First-principles data

crystal; space group; system; method; remark; result
Mg₂BaSb₂; P3̄m1; substitutional La impurity at the Ba site; r2SCAN+rVV10 with HSE06 band edges; -; "trap level Et − Ev (0/+) 1.34 eV; trap depth Ec − Et (0/+) 0.02 eV"
BaGe2O5; Cmce; F on O's site, site 8e at 0.25 0.25 0.25; HSE06; -; "trap level Et − Ev (0/+) 3.88 eV; trap depth Ec − Et (0/+) 0.02 eV"
Cd₂Mg₂Te₃Se; C2; substitutional Co impurity at the Mg site; HSE06; -; "trap level Et − Ev (-/0) 2.15 eV; trap depth Ec − Et (-/0) 0.17 eV"
Bi₃TeO₉B; P6₃; Bi vacancy; HSE06; further charges may be stable; "trap level Et − Ev (0/+) 0.85 eV; trap depth Ec − Et (0/+) 3.18 eV; trap level Et − Ev (3-/0) 0.99 eV; trap depth Ec − Et (3-/0) 3.04 eV"
TiO₅S; Pnma; O vacancy, 4a (0, 0, 0); DD-RSH-CAM; "further charges may be stable; The perfect crystal gains by a distortion that a defect or a carrier set off in another calculation, so it is probably unstable at 0 K, and these numbers are for the undistorted form"; "trap level Et − Ev (+/2+) 3.16 eV; trap depth Ec − Et (+/2+) 2.53 eV"
C₁₂H₁₈Br₄; Cc; substitutional S impurity at the Br site, 4a (0.29, 0.46, 0.64); HSE06; -; "trap level Et − Ev (0/+) 0.11 eV; trap depth Ec − Et (0/+) 5.24 eV; trap level Et − Ev (-/0) 2.90 eV; trap depth Ec − Et (-/0) 2.46 eV"
CdCu₂SiSeS₃; Cm; Cu vacancy; r2SCAN with HSE06 band edges; -; "trap level Et − Ev (-/0) 0.12 eV; trap depth Ec − Et (-/0) 1.97 eV"
tetragonal TiPbO₃; P4mm; substitutional Tl impurity at the Pb site; DD-RSH-CAM; -; "trap level Et − Ev (-/+) 1.02 eV; trap depth Ec − Et (-/+) 2.83 eV"